DFT results

Y2MgNi9 in R3m was studied in DFT-r2SCAN, where its E above hull equals 4 meV atom⁻¹, its crystal binding energy relative to isolated atoms equals 4.63 eV atom⁻¹, its electronic density of states at the Fermi level N(E_F) equals 0.71 per eV per atom, its Sommerfeld constant without mass enhancement equals 19.9 mJ/(mol K²) and its density ρ equals 7.44 g cm⁻³.

LaMn3Cr4O12 in Im-3 was studied in r2SCAN+U, where its C_V,m at 50 K equals 34 J/(mol K), its C_V,m at 100 K equals 120 J/(mol K), its C_V,m at 200 K equals 276 J/(mol K), its C_V,m at 298 K equals 366 J/(mol K), its C_V,m at 600 K equals 458 J/(mol K) and its C_V,m at 1000 K equals 484 J/(mol K).

hexagonal Cu3Ga in P63/mmc was studied in r2SCAN, quasi-harmonic to first order, at constant pressure, with the electrons' part, if any, where its constant-pressure heat capacity C_p at 300 K computed with the r2SCAN functional equals 99.2 J/(mol K).

Within DFT-r2SCAN, monoclinic Ca8GaSn2 in C2/m is found to have an E above hull of 52 meV atom⁻¹, a crystal binding energy relative to isolated atoms of 2.85 eV atom⁻¹, an electronic density of states at the Fermi level N(E_F) of 0.44 per eV per atom, a Sommerfeld constant without mass enhancement of 11.4 mJ/(mol K²), a density ρ of 2.93 g cm⁻³ and an energy of formation including the spin-orbit interaction of -0.483 eV atom⁻¹.

RbPdF3 in Pm-3m was studied in DFT-r2SCAN, where its C_V,m at 50 K equals 39.0 J/(mol K), its C_V,m at 100 K equals 75.0 J/(mol K), its C_V,m at 200 K equals 104.0 J/(mol K), its C_V,m at 298 K equals 114.0 J/(mol K), its C_V,m at 600 K equals 121.5 J/(mol K) and its C_V,m at 1000 K equals 123.5 J/(mol K).

alpha-tungsten monoboride (WB) was studied in r2SCAN, harmonic, where its ω_upper/ω_lower of the lowest phonon gap (r2SCAN, 1 for no gap) equals 2.15, its r2SCAN zero-point vibrational energy equals 68.6 meV atom⁻¹ and its S_vib(298 K, r2SCAN) equals 39.4 J/(mol K). As measured, it has a standard entropy of 33.1 J/(mol K) (tetragonal, 298 K).

Within PBEsol+DMFT, tetragonal ordered Mo0.5W0.5 in P4/nmm (2/2 SL) (remark: doubtful: the result may have an error that comes from the set-up or the analysis) is found to have an electronic heat capacity coefficient of 1.358 mJ/(mol K²).

Within DFT-r2SCAN, orthorhombic CaMg2Al in Cmcm is found to have an E above hull of 41 meV atom⁻¹, a crystal binding energy relative to isolated atoms of 2.42 eV atom⁻¹, an electronic density of states at the Fermi level N(E_F) of 0.45 per eV per atom, a Sommerfeld constant without mass enhancement of 4.24 mJ/(mol K²) and a density ρ of 1.90 g cm⁻³.

trigonal Ba3Ti2NbO9 in P-3m1 was studied in r2SCAN+U, where its E above hull equals 0.0 meV atom⁻¹, its electronic density of states at the Fermi level N(E_F) equals 0.17 per eV per atom, its Sommerfeld constant without mass enhancement equals 5.9 mJ/(mol K²) and its density ρ equals 6.27 g cm⁻³.

La2Au3Sn6 in I4mm was studied in DFT-r2SCAN, where its E above hull equals 40 meV atom⁻¹, its crystal binding energy relative to isolated atoms equals 3.96 eV atom⁻¹, its electronic density of states at the Fermi level N(E_F) equals 0.42 per eV per atom, its Sommerfeld constant without mass enhancement equals 11.0 mJ/(mol K²), its density ρ equals 9.19 g cm⁻³ and its energy of formation including the spin-orbit interaction equals -0.541 eV atom⁻¹. Experimentally, La2Au3Sn6 (La2Zn3Ge6 type, Cmcm) has a Sommerfeld coefficient of 1.18 mJ/(mol K²) (polycrystal, from C/T fit at 0.4-4 K, specific heat).

tetragonal Ti4MnCu3 in P4/mmm was studied in DFT-r2SCAN, where its E above hull equals 43 meV atom⁻¹, its crystal binding energy relative to isolated atoms equals 4.32 eV atom⁻¹, its electronic density of states at the Fermi level N(E_F) equals 0.70 per eV per atom, its Sommerfeld constant without mass enhancement equals 13.20 mJ/(mol K²) and its density ρ equals 6.47 g cm⁻³.

ScPdPt6 in P4/mmm was studied in DFT-r2SCAN, where its E above hull equals 5 meV atom⁻¹, its crystal binding energy relative to isolated atoms equals 5.85 eV atom⁻¹, its electronic density of states at the Fermi level N(E_F) equals 1.03 per eV per atom, its Sommerfeld constant without mass enhancement equals 19.36 mJ/(mol K²), its density ρ equals 17.73 g cm⁻³ and its energy of formation including the spin-orbit interaction equals -0.553 eV atom⁻¹.